Task: estimate the vdW-DF-cx result for a 2D slab of epsilon-MoO$_3$ (1L nanosheet).
Answer: cleaving energy 0.36 J m⁻²

Task: estimate the WC result for Pb (space group Im$\bar{3}$m).
Answer: near-Fermi-level density of states (DOS, window half-width ≈ 0.2 eV) 0.578 states/eV per atom and mean Fermi velocity ⟨v$_F$⟩ 13.44 10⁵ m/s